{"compound": "monoclinic CrSe3Sn", "space_group": "P2_1/m, no. 11", "method": "r²SCAN + SOC", "m_orb(Sn) for M ∥ b [Bohr magnetons]": -0.002}